Simulation summary

At the r2SCAN level, Sc₂MnIr₃Si₄ [P4̄m2, tetragonal] shows an average Bader charge of Sc of 1.68 e, an average Bader charge of Mn of 0.51 e, an average Bader charge of Ir of -2.49 e and an average Bader charge of Si of 0.90 e.